{"compound": "HfZrCoNi", "space_group": "Amm2", "method": "r2SCAN-L", "unit cell volume [Å³]": 129.0, "number of formula units Z": 2}
{"compound": "SnSi5", "space_group": "I-4m2", "method": "GFN1-xTB (tight binding)", "volume of the unit cell [Å³]": 280.7, "number of formula units Z": 2, "volume per atom [Å³]": 23.39}
{"compound": "GeSi3O8", "space_group": "P3", "method": "rigid-ion Morse (force field)", "conventional cell volume (12 atoms) [Å³]": 211.5, "volume per atom [Å³]": 17.62}
{"compound": "Hg₂SnGeSb₄", "space_group": "No. 82", "method": "DFT (PBEsol)", "cell volume [Å³]": 522.3, "number of formula units Z": 2, "volume per atom [Å³]": 32.64}
{"compound": "Ho₃Tm₂S₆", "space_group": "No. 12", "method": "DFT (r2SCAN)", "unit cell volume (22 atoms) [Å³]": 481.8, "volume per atom [Å³]": 21.90}
{"compound": "InSc₄N₅", "space_group": "No. 87", "method": "DFT (PBEsol)", "cell volume V [Å³]": 229.5, "number of atoms in the cell": 20}
{"compound": "InNbBr₅", "space_group": "No. 74", "method": "DFT (r2SCAN)", "volume of the unit cell (28 atoms) [Å³]": 1082}
{"compound": "NbZn₅", "space_group": "No. 65", "method": "DFT (r2SCAN)", "unit-cell volume [Å³]": 175.9, "number of atoms in the cell": 12}
{"compound": "NbMo3Co4Si4", "space_group": "Pm", "method": "DFT (PBEsol)", "volume of the conventional unit cell [Å³]": 149.4, "number of atoms in the cell": 12}
{"compound": "lead zirconate", "space_group": "No. 38", "method": "PET-OMat-S (machine-learned potential)", "unit-cell volume [Å³]": 149.9, "number of atoms in the cell": 10, "volume per atom [Å³]": 14.99}
{"compound": "α-molybdenum trioxide", "space_group": "No. 62", "method": "B3LYP", "remark": "it relaxed far from the starting structure", "volume of the conventional unit cell (16 atoms) [Å³]": 242.1}
{"compound": "Ba₄Mg₄Ag₄AlGa₃", "space_group": "No. 160", "method": "DFT (PBEsol)", "cell volume (hexagonal axes, 48 atoms) [Å³]": 1327, "volume per atom [Å³]": 27.65}